crystal	symmetry	functional	result
Cu5Ni2Al	#12	PET-OMat-S (machine-learned potential)	cell volume 187.5 Å³; number of atoms in the cell 16; volume per atom 11.72 Å³
V2WS4Se2	#156	r2SCAN+D3(BJ)	cell volume 171.2 Å³; number of formula units Z 1; volume per atom 19.02 Å³
MoW3O12	#25	PET-OMat-S (machine-learned potential)	cell volume 229.0 Å³; number of formula units Z 1; volume per atom 14.31 Å³
Ba4NaSb3O	#140	MACE-MPA-0+D3(BJ) (machine-learned potential)	cell volume (Z = 4) 1202 Å³
Rb3Ce2YS6	C2/m	r2SCAN+rVV10	cell volume (Z = 2) 689.5 Å³; volume per atom 28.73 Å³
BiSb3O6	P-1	r2SCAN+rVV10	cell volume 330.6 Å³; number of atoms in the cell 20
B6AsN5	P31m	GFN1-xTB (tight binding)	cell volume 84.73 Å³; number of atoms in the cell 12; volume per atom 7.061 Å³
TcBaI6	#166	r2SCAN+rVV10	cell volume (hexagonal axes) 953.5 Å³; number of formula units Z 3